Calculated properties

## chalcopyrite zinc tin phosphide (I-42d)
AMSET without the carriers' screening of phonons (r2SCAN's bands fitted to HSE06's, with spin-orbit coupling) results
mobility of holes at 600 K by AMSET: 86 cm²/(V s)
peak power factor with holes at 600 K by AMSET: 52.3 μW/(cm K²)
Seebeck coefficient with 10¹⁹ holes per cm³ at 600 K by AMSET: 420 μV/K
peak figure of merit with holes at 600 K for an assumed lattice: 1.31
mobility of holes at 600 K by AMSET along the second-best axis: 87 cm²/(V s)
rate at which polar phonons scatter holes in the pure crystal at 600 K: 37.8 per ps

## LuCuO3 (Pnma)
AMSET without the carriers' screening of phonons (r2SCAN's bands fitted to HSE06's, with spin-orbit coupling) results
mobility of holes at 600 K by AMSET: 1 cm²/(V s)
peak power factor with holes at 600 K by AMSET: 3.6 μW/(cm K²)
Seebeck coefficient with 10¹⁹ holes per cm³ at 600 K by AMSET: 564 μV/K
peak figure of merit with holes at 600 K for an assumed lattice: 0.20
mobility of holes at 600 K by AMSET along the second-best axis: 1 cm²/(V s)
rate at which polar phonons scatter holes in the pure crystal at 600 K: 352.4 per ps

## ZnIn2Te4 (I-4), temperature: 600, bands: hse06, carriers: holes, doping: 19
AMSET without the carriers' screening of phonons (r2SCAN's bands fitted to HSE06's, with spin-orbit coupling) results
mobility of holes at 600 K by AMSET: 29 cm²/(V s)
mobility of holes at 600 K by AMSET along the second-best axis: 29 cm²/(V s)
share of polar phonons in the pure crystal's scattering of holes at 600 K: 91 %
rate at which polar phonons scatter holes in the pure crystal at 600 K: 93.3 per ps
mobility with 10¹⁹ holes per cm³ at 600 K by AMSET: 25 cm²/(V s)
conductivity with 10¹⁹ holes per cm³ at 600 K by AMSET: 40 S/cm

## tetragonal Si2BP (I-42d)
AMSET without the carriers' screening of phonons (r2SCAN's bands fitted to HSE06's, with spin-orbit coupling) results
mobility of holes at 600 K by AMSET: 241 cm²/(V s)
peak power factor with holes at 600 K by AMSET: 62.5 μW/(cm K²)
Seebeck coefficient with 10¹⁹ holes per cm³ at 600 K by AMSET: 399 μV/K
peak figure of merit with holes at 600 K for an assumed lattice: 1.51
mobility of holes at 600 K by AMSET along the second-best axis: 252 cm²/(V s)
rate at which polar phonons scatter holes in the pure crystal at 600 K: 13.3 per ps

## cubic TlLaSe2 (Fd-3m), temperature: 600, bands: hse06, carriers: holes, doping: 19
AMSET without the carriers' screening of phonons (r2SCAN's bands fitted to HSE06's, with spin-orbit coupling) results
mobility of holes at 600 K by AMSET: 13 cm²/(V s)
mobility of holes at 600 K by AMSET along the second-best axis: 13 cm²/(V s)
share of polar phonons in the pure crystal's scattering of holes at 600 K: 99 %
rate at which polar phonons scatter holes in the pure crystal at 600 K: 301.4 per ps
mobility with 10¹⁹ holes per cm³ at 600 K by AMSET: 12 cm²/(V s)
conductivity with 10¹⁹ holes per cm³ at 600 K by AMSET: 19 S/cm